First-principles data

[r2SCAN] Ca₆RhAg₂ [P6̄2m]: electron-phonon coupling strength = 0.15, Σλ_ν/λ for the three lowest phonon branches (ν = 1–3) = 33 %, superconducting Tc = 0.00 K, superconducting critical temperature Tc (anisotropic calculation) = 0.00 K, phonon-enhanced Sommerfeld coefficient = 10 mJ/(K² mol of formula units), density of states at the Fermi level for both spins = 0.43 per eV per atom
[r2SCAN] Sc₃SnN [Pm3̄m]: cell volume per atom = 17.6 Å³ per atom
[r2SCAN] Ti8C2N3 [C2/m]: G = 111 GPa, elastic modulus (E) = 278 GPa, Poisson's ratio = 0.26, density = 4.84 g/cm³, modulus of hydrostatic compression = 191 GPa, Ranganathan–Ostoja-Starzewski anisotropy index = 0.39
[r2SCAN] Na₃AlH₆ [P2₁/c]: bandgap (r2SCAN, SOC not included) = 3.54 eV